lithium metaarsenate [P-31m, #162]; r²SCANh; magnetic moment per atom 0.00 μ_B/atom
LaRhAs [I41md, #109]; PBE; magnetic moment per atom 0.00 μ_B/atom
Cs2Tl [Fm-3m, #225]; PBE; magnetic moment per atom 0.00 μ_B/atom
PdCl3 [C2/m]; r²SCAN+rVV10; magnetic moment per atom 0.00 μ_B/atom
Li4CeSi2 [R-3m]; r²SCAN+rVV10; magnetic moment per atom 0.00 μ_B/atom
Ba3Ti3O8 [P-3m1, #164]; r2SCAN; magnetic moment per atom 0.00 μ_B/atom
Cs3ThCl7 [R-3m, #166]; r²SCAN+rVV10; magnetic moment per atom 0.00 μ_B/atom
Na5SbS4Cl2 [Amm2, #38]; r²SCAN+rVV10; magnetic moment per atom 0.00 μ_B/atom